{"formula": "Sr2Ca2I3Br5", "sg": "Cm", "xc": "rVV10", "unit-cell volume [Å³]": 914.4, "number of formula units Z": 2}
{"formula": "CaCu2Sn2", "sg": "C2/m", "xc": "PBEsol", "unit-cell volume [Å³]": 206.6, "number of formula units Z": 2}
{"formula": "PInO3", "sg": "Pnma", "xc": "PBEsol", "unit-cell volume (Z = 4) [Å³]": 241.5}
{"formula": "diamond cubic Si", "xc": "LDA", "unit-cell volume [Å³]": 156.5, "number of atoms in the cell": 8}
{"formula": "ordered HgTe0.5S0.5", "sg": "P-4m2", "xc": "Stillinger-Weber (force field)", "unit-cell volume [Å³]": 116.3, "number of atoms in the cell": 4}
{"formula": "CuBe2As2", "sg": "P-3m1", "xc": "MACE-MPA-0 (machine-learned potential)", "unit-cell volume [Å³]": 74.50, "number of formula units Z": 1}
{"formula": "GdHf3Ti7AsO24", "sg": "P1", "xc": "r²SCAN", "unit-cell volume (Z = 1) [Å³]": 416.2, "volume per atom [Å³]": 11.56}
{"formula": "cubic SrZrO3", "xc": "PBE", "unit-cell volume [Å³]": 72.51, "number of formula units Z": 1, "volume per atom [Å³]": 14.50}
{"formula": "LaY4In5", "sg": "P4/mmm", "xc": "r²SCAN", "unit-cell volume (Z = 1) [Å³]": 273.4}
{"formula": "NaSbO2", "sg": "C2/c", "xc": "r²SCAN", "unit-cell volume [Å³]": 244.6, "number of atoms in the cell": 16, "volume per atom [Å³]": 15.29}
{"formula": "InAl2", "sg": "I4/mmm", "xc": "vdW-DF3-opt1", "unit-cell volume (Z = 2) [Å³]": 120.6, "volume per atom [Å³]": 20.09}
{"formula": "Cd3S2Se", "sg": "P63mc", "xc": "CHGNet 0.3.0 (machine-learned potential)", "unit-cell volume [Å³]": 328.9, "number of formula units Z": 2}
{"formula": "VFe2Al", "sg": "Fm-3m", "xc": "PBEsol", "unit-cell volume (Z = 4) [Å³]": 179.4}
{"formula": "ZnNbF6", "sg": "Fm-3m", "xc": "PBEsol", "unit-cell volume (Z = 4) [Å³]": 505.5}
{"formula": "Fe2Al2SiTe2", "sg": "P-3m1", "xc": "r²SCAN", "unit-cell volume [Å³]": 144.3, "number of formula units Z": 1}
{"formula": "Zr3RuAl3Si2", "sg": "P-62m", "xc": "r²SCAN", "unit-cell volume [Å³]": 152.3, "number of formula units Z": 1}